First-principles data

Calculations on Fe₂B₂O₅ [P1̄] with PBEsol+DMFT at 600 K with no U on the anions, paramagnetic, at long wavelengths yield a n(ω→0) from DMFT of 1.79.